DFT results

At the r²SCAN with HSE06 band edges level, As on O's site in ZrO2 in P42/nmc (remark: further charges may be stable) shows a transition level above valence band (+1/-1) of 3.62 eV and a transition level below conduction band (+1/-1) of 2.08 eV.